With HSE, we obtain for Sr2BiGeSe5 in Cmc21 a calculated band gap of 0.00 eV. Calculations on Fm-3m PbS(111) on R-3m Sb2Te3(0001) with r2SCAN+rVV10 with HSE06 band edges yield a valence offset (film less substrate) of 0.479 eV and a conduction offset (film less substrate) of 0.711 eV. With r2SCAN+rVV10, we obtain for ThO2 (110)/CuInS2 (110) a work of separation of 1.28 J/m², a shortest distance across of 2.03 Å and an interface dipole of -2.80 eV. Calculations on Be3(AsO4)2·2H2O in C2/c with r²SCAN yield a bulk modulus of 47 GPa. With r²SCAN, we obtain for Y3Rh2Si2 in Pbcm a calculated band gap of 0.00 eV. With r²SCAN, we obtain for NaSr4Sb3O12 in P21/c (at 300 K) a lattice thermal conductivity within one 100 nm grain (a) of 1.9 W/(m K), a lattice thermal conductivity within one 100 nm grain (b) of 1.9 W/(m K) and a lattice thermal conductivity within one 100 nm grain (c) of 1.9 W/(m K). With r2SCAN+rVV10, we obtain for a (010)-oriented Cs4MnAs2S8 surface in P-1 (Cs termination above 2 S, from the bulk band edges) a surface electron affinity of 2.14 eV. With r2SCAN+rVV10, we obtain for cubic NbN (100)/cubic GeTe (100) (remark: this method failed a lab check: work of separation) a work of separation of 1.24 J/m².